First-principles data

When AgAu3Hg4S4 (No. 2) is calculated with HSE06, the unit cell volume is 313.6 Å³ and the number of atoms in the cell is 12.